When Fe5Co4Sn (R-3m) is calculated with r2SCAN, the magnetic moment is 20.08 μB/formula unit.
We ran r²SCAN+rVV10 on Cu2HgSe3 (R3m) and found that its magnetic moment is 0.00 μB/formula unit.
We ran r²SCAN+rVV10 on chalcopyrite cadmium silicon diarsenide (I-42d) and found that its magnetic moment is 0.00 μB/formula unit.
We ran PBE+U on YCoFeO4 (P-1) and found that its magnetic moment is 0.00 μB/formula unit.
When InAl3O6 (Pca21) is calculated with r2SCAN, the magnetic moment is 0.00 μB/formula unit.
When HfWTi2O8 (Pmmm) is calculated with PBEsol (remark: doubtful; another spin order may be lower), the magnetic moment is 0.88 μB/formula unit.
We ran LDA on MnZnSn (P4/nmm) (remark: not the ground state) and found that its magnetic moment is 2.46 μB/formula unit.
We ran r2SCAN on K2CrO3 (Cmcm) and found that its magnetic moment is 0.00 μB/formula unit.